Computed values

Within PBEsol+DMFT, Al6 Co3 Ir3 Ta4 (space group C2) is found to have a Sommerfeld coefficient of 55.54 mJ/(mol K²).

Within PBEsol+DMFT, Sn1 V1 Zr1 (space group P4/nmm) is found to have a Sommerfeld coefficient of 4.992 mJ/(mol K²).